According to r2SCAN, from the Fermi surface, 1T-NbTe2 (#164) has an average plasma frequency (r2SCAN) of 3.89 eV. According to HSE06 hybrid DFT, orthorhombic LiCaAs (#62) has a calculated VBM–CBM gap of 1.79 eV. According to PET-OMAD-S (machine-learned potential), orthorhombic Ta3Cr5 (#65) (+1.5% uniaxial strain along [010]) has a total energy per atom referenced to zero strain of 1.504 meV per atom and a tension-positive uniaxial stress of 2.348 GPa. According to rMS-RPBEl, tetragonal Ti2Ni (#139) (-1.2% biaxial strain in the (001) plane) has a density of states within about 0.2 eV of the Fermi energy of 0.777 states/eV per atom, a Fermi-surface average of vF of 3.476 10⁵ m/s, a total energy per atom referenced to zero strain of 2.174 meV per atom and a mean in-plane normal stress in the tension-positive convention of -1.964 GPa. At the r2SCAN meta-GGA level, orthorhombic La2RhIrAl4 (#38) shows a compression modulus of 83 GPa. At the SCAN, Reuss's bound, as under hydrostatic pressure level, AlB2-type MgB2 (P6/mmm) shows a compression modulus of 151 GPa. Measurements on it find a bulk modulus of 151 GPa. According to r2SCAN meta-GGA, Ir3PtGe4 (Pm) has a volume of 15.8 Å^3/atom. According to r2SCAN+U, rhombohedral MgMn2(BO3)2 (#148) (at 600 K) has a lattice thermal conductivity (κl) along [100] of 2.5 W m⁻¹ K⁻¹, a κ_lat (b axis) of 2.5 W m⁻¹ K⁻¹ and a lattice thermal conductivity along [001] of 2.3 W m⁻¹ K⁻¹. At the rev-vdW-DF2 level, orthorhombic Cu2SnGeO6 (#25) (-1.5% biaxial strain in the (001) plane) shows a density of states within about 0.2 eV of the Fermi energy of 0.480 states/eV per atom, a total energy per atom referenced to zero strain of 3.590 meV per atom and a mean in-plane normal stress in the tension-positive convention of -2.823 GPa. At the r2SCAN+rVV10 level, CeS3 (Cmcm) shows a Ce 5d orbital occupancy per atom of 2.2, a Ce 4f orbital occupancy per atom of 1.0, a centre of gravity of the occupied Ce 4f states with respect to the top of the valence band of -1.19 eV, a S 3p orbital occupancy per atom of 4.3 and a centre of gravity of the occupied S 3p states with respect to the top of the valence band of -2.63 eV. According to HSE06 hybrid DFT, an O self-interstitial in monoclinic RbZn(HSeO3)2Cl (#13) (remark: further charges may be stable) has a charge-state transition level (2+/+) referenced to the VBM of 0.86 eV, a charge-state transition level (2+/+) under the CBM of 5.04 eV, a charge-state transition level (+/0) referenced to the VBM of 1.09 eV, a charge-state transition level (+/0) under the CBM of 4.82 eV, a charge-state transition level (0/2−) referenced to the VBM of 2.83 eV and a charge-state transition level (0/2−) under the CBM of 3.08 eV. According to optB88-vdW, hexagonal PdIrGe (#186) has a volume of 15.8 Å^3/atom.